Q: What does r2SCAN meta-GGA give for AuPbSeF (P4/nmm, no. 129) (on the lattice of AgPbSeF)?
A: The electron band mass is 0.39 mₑ.

Q: What does r2SCAN+rVV10 give for Rb2I2Br5 (P1, no. 1)?
A: The average volume per atom is 38.2 A^3/atom.

Task: estimate the r2SCAN meta-GGA result for CaMgPt2P2 (Pmc21, no. 26).
Answer: calculated VBM–CBM gap 0.00 eV

Q: What does r2SCAN meta-GGA give for Sc2TiTaN4 (P2/m)?
A: The real part ε_1 of the complex permittivity for 633 nm light is -8.5 and the ε″(633 nm) is 4.4.

Task: estimate the r2SCAN meta-GGA result for SrCuSeF (P4/nmm, no. 129) (+1% uniaxial strain along [110]).
Answer: energy relative to the unstrained structure 0.351 meV per atom and σ (uniaxial, tension positive) 0.618 GPa

Task: estimate the DD-r2SCANH result for CsScS2 (P63/mmc, no. 194) (at 1.5 GPa).
Answer: calculated VBM–CBM gap 3.17 eV

Task: estimate the r2SCAN+rVV10 with HSE06 band edges result for a Se-on-Al antisite in Ag2Al2Te3Se (C2, no. 5) (in the growth that favours it most).
Answer: charge-state +1 formation energy (E_F at the VB maximum) 1.99 eV, charge-state 0 formation energy (E_F at the VB maximum) 2.41 eV, charge-state -1 formation energy (E_F at the VB maximum) 3.27 eV, charge-state -2 formation energy (E_F at the VB maximum) 4.92 eV and charge-state -3 formation energy (E_F at the VB maximum) 6.61 eV

Q: What does HSE06 hybrid DFT give for SrAu2F12 (P-4m2, no. 115)?
A: The calculated monolayer bandgap E_g is 4.25 eV.

Q: What does r2SCAN with HSE06 band edges give for a Ga interstitial in InGaN2 (I-42d, no. 122) (in equilibrium with the phases into which the crystal would decompose) (remark: further charges may be stable)?
A: The charge-state +2 formation energy (E_F at the VB maximum) is 1.99 eV, the charge-state +1 formation energy (E_F at the VB maximum) is 3.45 eV and the charge-state 0 formation energy (E_F at the VB maximum) is 4.93 eV.

Task: estimate the r2SCAN meta-GGA result for La5Pt3Cu2Al15 (I4mm, no. 107).
Answer: ρλ product along the least favorable axis 37.3 ×10⁻¹⁶ Ω m²

Task: estimate the r2SCAN meta-GGA result for Heusler Rh2MnGe (Fm-3m, no. 225) (remark: without LO-TO splitting).
Answer: top zone-centre optical mode 248 cm⁻¹

Q: What does r2SCAN+rVV10 give for GaS monolayer in contact with VSe2?
A: The unrelaxed work of adhesion is 0.241 J m⁻², the interlayer distance is 3.50 Å, the contact work function is 5.23 eV and the ΔE_vac on adding the sheet is -0.109 eV.

Q: What does r2SCANh give for hexagonal La2O2S (on the r2SCAN structure)?
A: The calculated direct band gap is 4.30 eV.

Task: estimate the r2SCAN meta-GGA result for Th2B2C3 (Pnnm, no. 58).
Answer: mean atoms-in-molecules (AIM) charge on Th 2.18 e, mean atoms-in-molecules (AIM) charge on B 1.23 e and mean atoms-in-molecules (AIM) charge on C -2.27 e

Q: What does mBEEF give for Rb4K2Au4BrCl (Imm2, no. 44)?
A: The formation energy per atom is -0.94 eV/atom.

Task: estimate the DFT-LDA result for VPt3Se6Te2 (P3m1, no. 156) (+1% uniaxial strain along [11-20]).
Answer: spin polarization P close to the Fermi level 47.40 % and maximum local spin moment 1.538 Bohr magnetons

Q: What does r2SCAN meta-GGA give for Ga6Ge5 (R-3c, no. 167)?
A: The average QTAIM atomic volume of Ga is 17.8 Å3 and the average QTAIM atomic volume of Ge is 22.9 Å3.

Q: What does r2SCAN+U give for Mn6TaO12 (R-3, no. 148)?
A: The N(E_F) is 0.19 per eV per atom.

Task: estimate the r2SCAN meta-GGA result for the Si 2p photoelectron line of G-La2Si2O7 (P21/c, no. 14) (reference: silicon, in space group 227).
Answer: core-level binding energy referenced to the VBM 98.84 eV, core-level shift 0.05 eV, ΔBE (initial-state contribution) -2.09 eV and final-state contribution to the core-level shift 2.14 eV

Q: What does r2SCAN+rVV10 give for NbWS4 (Pm)?
A: The bulk modulus K is 57 GPa.

Task: estimate the r2SCAN meta-GGA result for the Fe4RhPd4 (110) surface (I4/mmm, no. 139) (11.2 Å film).
Answer: mean density of states in a window of roughly ±0.2 eV centred on E_F 0.653 states/eV per atom, spin polarization P close to the Fermi level -53.63 % and maximum local spin moment 3.431 Bohr magnetons

Task: estimate the r2SCAN meta-GGA result for Sr2SnO(PO4)2 (C2/c, no. 15).
Answer: B/G 2.20, longitudinal wave speed c_L 5.99 km s⁻¹, transverse elastic wave velocity v_t 3.19 km s⁻¹, mean acoustic wave velocity 3.56 km s⁻¹, T_D 455 K and κ_min 1.3 W/(m K)

Task: estimate the r2SCAN+rVV10 result for Ca(111) on C-ended W2C(110) (ζ-Fe2N structure).
Answer: ideal work of separation 2.72 J m⁻², work of adhesion (capped at twice the metal surface energy) 1.12 J m⁻², equilibrium contact angle 0 degrees and interfacial distance 1.70 Å

Q: What does r2SCAN+rVV10 give for Ca4AuBi2 (R-3m)?
A: The DOS at E_F with SOC is 0.61 per eV per atom.

Task: estimate the r2SCAN+rVV10 result for Rb4InBr5 (I4, no. 79).
Answer: energy above hull (E_hull) 21 meV per atom, cohesive energy (E_coh) 3.06 eV/atom and mass density 3.65 g cm⁻³

Q: What does r2SCAN+U give for RbFeOsO6 (P312, no. 149)?
A: The Fe spin moment magnitude (with SOC) is 3.92 Bohr magnetons.

Task: estimate the r2SCAN meta-GGA result for Ba4Pd3Ga (Pmm2, no. 25).
Answer: Ba 5p electron count per atom (filled states) 6.0, occupied Ba 5p band center relative to the Fermi level -14.06 eV, Pd 4d electron count per atom (filled states) 9.6, occupied Pd 4d band center relative to the Fermi level -2.66 eV, Ga 4s electron count per atom (filled states) 1.6 and occupied Ga 4s band center relative to the Fermi level -5.99 eV

Task: estimate the r2SCAN+U result for Ti2SnTaO8 (Cmmm, no. 65).
Answer: Ti spin moment magnitude (with SOC) 0.34 Bohr magnetons

Q: What does r2SCAN+rVV10 give for NaCa3Sb2H (Immm, no. 71)?
A: The energy above hull (E_hull) is 3 meV per atom, the cohesive energy (E_coh) is 3.28 eV/atom, the mass density is 3.65 g cm⁻³ and the spin-orbit-corrected formation energy per atom is -1.036 eV/atom.

Q: What does r2SCAN meta-GGA give for Sr2GeAsN (P21/m, no. 11)?
A: The hole effective mass along the b axis is 0.29 mₑ, the m_h* (3° from a) is 0.86 mₑ and the effective mass of holes at 3° to the ab-plane normal is 2.9 mₑ.

Q: What does SevenNet-0 (machine-learned potential) give for SrCo2In2 (I4/mmm, no. 139)?
A: The wavenumber of the lowest-lying optical phonon at the Brillouin zone centre (negative if imaginary) is -84.06 cm⁻¹.

Q: What does DFT-LDA give for CaTiPb2O6 (F-43m, no. 216)?
A: The calculated direct band gap is 2.119 eV.